Q: What does r2SCAN+U+rVV10 give for rhombohedral Cr₄Si₃F₂₄ in R3̄, #148?
A: The magnetic moment is 6.00 μB/formula unit.

Task: estimate the r2SCAN+rVV10 result for hexagonal Li₂IrPt in P6̄m2, #187.
Answer: magnetic moment 0.00 μB/formula unit

Q: What does r2SCAN+U give for monoclinic LiCo₃MoO₅ in C2/c, #15?
A: The magnetic moment is 0.00 μB/formula unit.

Q: What does HSE06+D3 give for Bi2PtO2Se2 in Immm?
A: The magnetic moment is 0.00 μB/formula unit.

Task: estimate the r2SCAN meta-GGA result for cubic CrPTe in P2₁3, #198.
Answer: magnetic moment 3.0 μB/formula unit

Task: estimate the rev-vdW-DF2 result for Bi2Te in P-3m1.
Answer: magnetic moment 0.00 μB/formula unit

Q: What does r2SCAN meta-GGA give for orthorhombic NaYCdF₆ in Imm2, #44?
A: The magnetic moment is 0.00 μB/formula unit.

Task: estimate the PBEsol+U result for cubic GdRu₂ in Fd3̄m, #227 (remark: not the ground state).
Answer: magnetic moment 0.00 μB/formula unit

Q: What does r2SCAN+U give for rhombohedral CsTlTi₄V₆O₂₄ in R3̄, #148?
A: The magnetic moment is 0.00 μB/formula unit.

Task: estimate the r2SCAN meta-GGA result for monoclinic SrIn₂As₂ in P2/m, #10.
Answer: magnetic moment 0.00 μB/formula unit

Q: What does HSE06 hybrid DFT give for M-LiTa₃O₈?
A: The magnetic moment is 0.00 μB/formula unit.

Q: What does r2SCAN+rVV10 give for monoclinic Cr₂SiSe₅ in P2₁/m, #11 (remark: the magnetic order is undecided)?
A: The magnetic moment is 0.00 μB/formula unit.

Q: What does r2SCAN meta-GGA give for orthorhombic HfNb₂C₂ in Immm, #71?
A: The magnetic moment is 0.00 μB/formula unit.

Task: estimate the HSE06 hybrid DFT result for ZnGaGeN3 in Pna21.
Answer: magnetic moment 0.00 μB/formula unit

Q: What does r2SCAN meta-GGA give for trigonal Ru₇Cu in P3̄m1, #164?
A: The magnetic moment is 0.00 μB/formula unit.

Task: estimate the DFT-LDA result for hexagonal SrMnS₃ in P6₃mc, #186 (remark: another spin order may be lower).
Answer: magnetic moment 2.91 μB/formula unit

Task: estimate the r2SCAN meta-GGA result for orthorhombic Sr₂TaP₂ in Pmc2₁, #26.
Answer: magnetic moment 0.00 μB/formula unit

Task: estimate the r2SCAN+rVV10 result for LiBePdBr5 in C2/m.
Answer: magnetic moment 0.00 μB/formula unit

Task: estimate the HSEsol result for tetragonal Pu₂Ni₂In in P4/mbm, #127 (remark: not the ground state).
Answer: magnetic moment 10.23 μB/formula unit

Task: estimate the r2SCAN+U result for K2BaCoO4 in I-42m.
Answer: magnetic moment 5.00 μB/formula unit

Task: estimate the r2SCAN+rVV10 result for monoclinic Pt₂Sb₃Te in Pc, #7.
Answer: magnetic moment 0.00 μB/formula unit

Task: estimate the r2SCAN meta-GGA result for orthorhombic VRuIr₆ in Immm, #71.
Answer: magnetic moment 0.34 μB/formula unit

Task: estimate the r2SCAN meta-GGA result for α-thorium(IV) silicate.
Answer: magnetic moment 0.00 μB/formula unit

Task: estimate the HSEsol result for La3Ni in Pnma.
Answer: magnetic moment 0.00 μB/formula unit